DFT results

1. Dy9S8F11 (space group C2/m): r2SCAN+rVV10 incompressibility 120 GPa
2. strontium indium chromium oxide Sr3InCrO6 (space group R-3c): r2SCAN+U incompressibility 120 GPa